We ran r2SCAN meta-GGA on hexagonal MnPd$_3$ (P6$_3$/mmc) and found that its ρ$_{calc}$ is 10.37 g/cm3, its energy above the convex hull of competing phases is 23 meV per atom, its crystal binding energy relative to isolated atoms is 4.22 eV atom⁻¹ and its density of states at the Fermi energy is 0.81 per eV per atom.